Calculated properties

crystal	symmetry	theory	unit cell volume [Å³]	number of atoms in the cell
HfNbN₂	Pmma	PET-OMat-S (machine-learned potential)	90.43	8